Computed values

| Compound | Functional | Average volume per atom [A^3/atom] |
|---|---|---|
| half-Heusler FeZrTe | PBE | 18.8 |